First-principles data

## B-tantalum pentoxide (C2/c), substitutional In on the Ta site (In_Ta), optimal growth conditions for forming the defect
r2SCAN with HSE06 band edges results
remark: further charges may be stable
formation energy with the Fermi level at midgap: 1.59 eV

## La2W2O9 (P-1), Zr on La's site, site 2i at 0.34 0.85 0.74, in the growth that favours it most
r2SCAN with HSE06 band edges results
remark: further charges may be stable
formation energy with the Fermi level at midgap: 0.16 eV

## Al2Ge2O7 (C2/c), substitutional Dy on the Al site (Dy_Al), optimal growth conditions for forming the defect
r2SCAN with HSE06 band edges results
remark: further charges may be stable
formation energy with the Fermi level at midgap: 1.95 eV

## BaCa2MgSi2O8 (P-3), Ca vacancy, in the growth that favours it most
r2SCAN with HSE06 band edges results
formation energy with the Fermi level at midgap: -0.35 eV

## Ag2Cd3P10 (R3m), substitutional C on the P site (C_P), 3a site (0, 0, 0.53), most favorable growth conditions for the defect
r2SCAN with HSE06 band edges results
formation energy with the Fermi level at midgap: 1.82 eV

## GeTe4Y4 (C2/m), substitutional N on the Ge site (N_Ge), optimal growth conditions for forming the defect
r2SCAN+rVV10 with HSE06 band edges results
formation energy with the Fermi level at midgap: 1.57 eV

## pyrite-type tin dioxide (Pa-3), substitutional Al on the Sn site (Al_Sn), optimal growth conditions for forming the defect
r2SCAN with HSE06 band edges results
remark: further charges may be stable
formation energy with the Fermi level at midgap: 2.31 eV

## 6H-perovskite Ba3MgO9Sb2, O vacancy (V_O), Wyckoff site 6h, x = 0.52, y = 0.04, z = 0.25, growth conditions giving the lowest defect formation energy
r2SCAN with HSE06 band edges results
formation energy with the Fermi level at midgap: 1.39 eV

## IrO6Y3 (R-3), substitutional Mg on the Y site (Mg_Y), optimal growth conditions for forming the defect
r2SCAN with HSE06 band edges results
remark: further charges may be stable
formation energy with the Fermi level at midgap: -0.51 eV

## AgAlSSe (Cc), antisite Se on the S sublattice (Se_S), optimal growth conditions for forming the defect
r2SCAN with HSE06 band edges results
formation energy with the Fermi level at midgap: 0.01 eV

## O5PdSr2Zn (Cmc2_1), substitutional Li on the Zn site (Li_Zn), in equilibrium with the host's decomposition products
r2SCAN with HSE06 band edges results
remark: further charges may be stable
formation energy with the Fermi level at midgap: 1.11 eV

## La2S5Sn (Pbam), substitutional Al on the Sn site (Al_Sn), optimal growth conditions for forming the defect
r2SCAN with HSE06 band edges results
remark: further charges may be stable
formation energy with the Fermi level at midgap: 0.94 eV

## germanium, interstitial Ta atom (Ta_i), optimal growth conditions for forming the defect
r2SCAN with HSE06 band edges results
formation energy with the Fermi level at midgap: 4.83 eV

## cesium hexafluoroantimonate (R-3), F vacancy (V_F), optimal growth conditions for forming the defect
r2SCAN with HSE06 band edges results
formation energy with the Fermi level at midgap: 0.93 eV

## Bi2O9Si3 (P6_3/m), interstitial H atom (H_i), optimal growth conditions for forming the defect
r2SCAN with HSE06 band edges results
formation energy with the Fermi level at midgap: 0.89 eV

## MoS2Se2W (P-6m2), substitutional Re on the W site (Re_W), optimal growth conditions for forming the defect
r2SCAN+rVV10 with HSE06 band edges results
formation energy with the Fermi level at midgap: 0.95 eV

## MgSn2O3 (Pnma), Sn on Mg's site, in the growth that favours it most
r2SCAN with HSE06 band edges results
formation energy with the Fermi level at midgap: 1.36 eV

## BiIn2Se4 (P4/nnc), P on Se's site, in the growth that favours it most
r2SCAN+rVV10 with HSE06 band edges results
remark: further charges may be stable
formation energy with the Fermi level at midgap: 0.76 eV

## CdSe2Zn (I-42d), Zn vacancy (V_Zn), optimal growth conditions for forming the defect
r2SCAN+rVV10 with HSE06 band edges results
remark: further charges may be stable
formation energy with the Fermi level at midgap: 1.45 eV

## Ge3Na2P3 (C2/m), substitutional N on the P site (N_P), 4i site at (0.44, 0, 0.13), under the growth conditions most favorable for the defect
r2SCAN with HSE06 band edges results
formation energy with the Fermi level at midgap: 1.47 eV

## BaO12Sr3Ti4 (P4/mmm), O vacancy (V_O), Wyckoff site 2h, x = 0.5, y = 0.5, z = 0.25, growth conditions giving the lowest defect formation energy
r2SCAN with HSE06 band edges results
remark: further charges may be stable; By its imaginary polar vibration the perfect crystal would distort at 0 K, and these numbers are for the undistorted form
formation energy with the Fermi level at midgap: -3.30 eV

## Ag3PSe4 (Pmn2_1), Se vacancy (V_Se), 2a site (0, 0.06, 0.57), most favorable growth conditions for the defect
r2SCAN with HSE06 band edges results
remark: further charges may be stable
formation energy with the Fermi level at midgap: 1.15 eV

## CuMgP (Pnma), Cu vacancy (V_Cu), optimal growth conditions for forming the defect
r2SCAN with HSE06 band edges results
formation energy with the Fermi level at midgap: 0.12 eV

## W2MoSe6 (P-6m2), N on Se's site, site 2h at 1/3 2/3 0.41, in the growth that favours it most
r2SCAN+rVV10 with HSE06 band edges results
remark: further charges may be stable
formation energy with the Fermi level at midgap: 1.40 eV

## BSe3Tl3 (P2_1/m), interstitial H atom (H_i), optimal growth conditions for forming the defect
r2SCAN+rVV10 with HSE06 band edges results
formation energy with the Fermi level at midgap: 0.83 eV

## As3Ga4P (P-43m), antisite As on the Ga sublattice (As_Ga), optimal growth conditions for forming the defect
r2SCAN with HSE06 band edges results
remark: further charges may be stable
formation energy with the Fermi level at midgap: 1.75 eV

## Ba3O12SrW2Zn2 (R3m), Sr vacancy (V_Sr), optimal growth conditions for forming the defect
r2SCAN with HSE06 band edges results
remark: further charges may be stable
formation energy with the Fermi level at midgap: 1.54 eV

## BaO9Si4 (P321), O vacancy (V_O), Wyckoff position 6g (0.11, 0.79, 0.33), chemical potential limit giving the lowest defect formation energy
r2SCAN with HSE06 band edges results
formation energy with the Fermi level at midgap: 1.02 eV

## Y2(CO3)3 (I213), La on Y's site, in the growth that favours it most
r2SCAN with HSE06 band edges results
formation energy with the Fermi level at midgap: 0.13 eV

## IrSSi (P2_1/c), substitutional O on the S site (O_S), optimal growth conditions for forming the defect
r2SCAN with HSE06 band edges results
remark: further charges may be stable
formation energy with the Fermi level at midgap: 2.84 eV

## Ba2ZrTiO6 (Fm-3m), F on O's site, in the growth that favours it most
r2SCAN with HSE06 band edges results
remark: further charges may be stable
formation energy with the Fermi level at midgap: -1.38 eV

## rhombohedral β-copper(I) thiocyanate, interstitial H atom (H_i), optimal growth conditions for forming the defect
r2SCAN with HSE06 band edges results
formation energy with the Fermi level at midgap: 0.80 eV